First-principles data

Within r²SCAN+rVV10 with HSE06 band edges, Pt(111) on rhombohedral perovskite-type LaAlO3(11−20) is found to have an electron barrier of 2.44 eV.

Within r2SCAN, CaO4Rh3 (No. 223) (remark: metallic, and in good metals electrons carry most of the heat) is found to have a bulk over shear modulus of 2.95, a longitudinal sound speed of 6.44 km/s, a transverse sound speed of 3.11 km/s, a mean sound speed of 3.50 km/s, a Debye temperature of 461 K and a minimum lattice thermal conductivity of 1.4 W/(m K).

Within r2SCAN, Cu2ZnSiSeS3 (Cm) (remark: signs depend on the cell's orientation) is found to have an ions' part of the Pockels coefficient (r51) of -0.52 pm/V, an ions' part of the Pockels coefficient (r42) of 0.72 pm/V, an ions' part of the Pockels coefficient (r13) of -0.16 pm/V, an ions' part of the Pockels coefficient (r23) of 0.15 pm/V, an ions' part of the Pockels coefficient (r33) of 0.08 pm/V and an ions' part of the Pockels coefficient (r53) of -0.06 pm/V.

CuFeGa2Ir2Ti2 (No. 115) was studied in MACE-MPA-0 (machine-learned potential), where its shear modulus (Hill average) equals 59.51 GPa, its Young's modulus (Hill average) equals 161.2 GPa, its elastic constant C11 equals 298.2 GPa, its elastic constant C12 equals 93.27 GPa, its elastic constant C13 equals 167.5 GPa and its elastic constant C33 equals 212.4 GPa.

Cs2FeSe2 (No. 72) was studied in r²SCAN+rVV10 shifted to the HSE06 gap, where its refractive index at long wavelengths equals 2.11, its electronic permittivity equals 4.43, its refractive index at 589 nm equals 2.30, its birefringence at long wavelengths equals 0.346, its birefringence at 589 nm equals 0.657 and its onset of direct absorption at 1 per μm equals 2.72 eV.

Within r²SCAN+rVV10, GeSe2Zn (No. 156) is found to have an isochoric specific heat at 298 K of 0.323 J/(g K).

Within r2SCAN, Ag2F5Sc (No. 71) is found to have a static dielectric constant of 9.1.

Br6HgPu (No. 12) was studied in r²SCAN+rVV10, where its magnetic moment equals 0.50 μB per atom.